DFT results

Crystal	Space group	Method	Result
Ag<sub>3</sub>IrSc<sub>4</sub>	R-3m	r²SCAN	resistivity–mean free path product along the worst axis 15.3 ×10⁻¹⁶ Ω m²
PtIr<sub>4</sub>Rh<sub>7</sub>	P-1	r²SCAN	resistivity–mean free path product along the worst axis 7.42 ×10⁻¹⁶ Ω m²
ZrAuAl	Pnma	r²SCAN	resistivity–mean free path product along the worst axis 25.1 ×10⁻¹⁶ Ω m²; charge-current spin polarization P<sub>j</sub> 12 %
InAg<sub>4</sub>Sc<sub>2</sub>	R-3m	r²SCAN	resistivity–mean free path product along the worst axis 16.3 ×10⁻¹⁶ Ω m²
CuPtSr<sub>2</sub>P<sub>2</sub>	P-6m2	r²SCAN	resistivity–mean free path product along the worst axis 421 ×10⁻¹⁶ Ω m²
Bi<sub>2</sub>In<sub>6</sub>Ba	P4/mmm	r²SCAN+rVV10	resistivity–mean free path product along the worst axis 18.7 ×10⁻¹⁶ Ω m²
AlMg<sub>12</sub>Ca<sub>16</sub>	Cm	r²SCAN	resistivity–mean free path product along the worst axis 36.4 ×10⁻¹⁶ Ω m²
Ca<sub>2</sub>SrBa	Cmcm	r²SCAN	resistivity–mean free path product along the worst axis 154 ×10⁻¹⁶ Ω m²
NpSi	Pnma	r²SCAN	resistivity–mean free path product along the worst axis 28.1 ×10⁻¹⁶ Ω m²; charge-current spin polarization P<sub>j</sub> -15 %
Ru<sub>7</sub>B<sub>3</sub>	P6<sub>3</sub>mc	r²SCAN	resistivity–mean free path product along the worst axis 17.1 ×10⁻¹⁶ Ω m²
Ba4MgZn3	P4/mmm	r²SCAN	resistivity–mean free path product along the worst axis 18.4 ×10⁻¹⁶ Ω m²
Mg2ScTi3S8	R-3m	r²SCAN	resistivity–mean free path product along the worst axis 789 ×10⁻¹⁶ Ω m²
Ga<sub>2</sub>NiCa<sub>3</sub>	Pnma	r²SCAN	resistivity–mean free path product along the worst axis 50.7 ×10⁻¹⁶ Ω m²
PtMg<sub>2</sub>Ge<sub>2</sub>	C2/m	r²SCAN	resistivity–mean free path product along the worst axis 33.4 ×10⁻¹⁶ Ω m²
Ir<sub>3</sub>Mn	Pmm2	r²SCAN	resistivity–mean free path product along the worst axis 15.2 ×10⁻¹⁶ Ω m²
La5MgIn3	P63/mcm	r²SCAN	resistivity–mean free path product along the worst axis 52.4 ×10⁻¹⁶ Ω m²